Calculated properties

Crystal; Symmetry; Theory; Remark; Result
Ta5Pt2Ge; I4/mcm, no. 140; DFT-r2SCAN; -; magnetic moment per formula unit 0.00 μB
RhRuO4; Cmmm, no. 65; DFT-r2SCAN; -; total magnetic moment 0.00 μB per formula unit
Sr2RuTaO6; C2/m, no. 12; DFT-r2SCAN; -; net magnetic moment 1.0 μB/formula unit
NaPd3H6; Cmmm, no. 65; DFT-r2SCAN; -; net moment per formula unit 0.00 μB
inverse spinel CoFe2O4; Imma, no. 74; PBE+D3; D3 may have made this false; total spin moment per formula unit 3.00 μB
Zn2GeSiAs4; C2; r2SCAN+rVV10; -; total spin moment 0.00 μB/formula unit
In31AsN32; Pm-3m, no. 221; DFT-r2SCAN; -; total magnetic moment per formula unit 0.00 μB
Ca3NiTiO6; R-3c; DFT-PBEsol; -; net magnetic moment 2.00 μB per formula unit
Cs2Pt3S4; Fmmm, no. 69; HSEsol; -; total magnetic moment 0.00 μB/formula unit
CuFeBr4; P-42c, no. 112; r2SCAN+U+rVV10; -; total magnetic moment 0.00 μB/formula unit
Sr2Mn2Ni15; R-3m; DFT-r2SCAN; -; net moment 16.24 μB/formula unit
Ti4Co16Cu3Ni; P-43m, no. 215; DFT-r2SCAN; "doubtful; another spin order may be lower"; net magnetic moment 22.83 μB per formula unit